r2SCAN predicts that Mg3NiY10 (P6_3/mmc, no. 194) has a quadrupole coupling size (Ni) of 32.4 MHz and a highest NQR line (Ni) of 16.2 MHz.
r2SCAN gives Tb3Mn3Ga2Si (P-62m) a rms displacement along one axis at 0 K (Tb) of 0.035 Å, a rms displacement along one axis at 0 K (Mn) of 0.047 Å, a rms displacement along one axis at 0 K (Ga) of 0.042 Å and a rms displacement along one axis at 0 K (Si) of 0.053 Å.
PBEsol predicts that BaN2Zr (R-3m, no. 166) has an elastic constant C13 of 73.73 GPa, an elastic constant C33 of 352.8 GPa, an elastic constant C44 of 78.29 GPa, a Poisson's ratio (Hill average) of 0.241, a longitudinal speed of sound in a polycrystal of 6.319 km/s and a transverse speed of sound in a polycrystal of 3.690 km/s.
r2SCAN predicts that AlAu4CaGa2 (R-3m, no. 166) has a reflectance (450 nm) of 67 %, a reflectance (550 nm) of 69 %, a reflectance (633 nm) of 67 % and a reflectance (650 nm) of 68 %.